1. TeSe₂ (space group C2, No. 5): rVV10 (remark: doubtful: it relaxed to a cell whose proportions differ from the given one's by over 8%) conventional cell volume (6 atoms) 175.5 Å³, volume per atom 29.25 Å³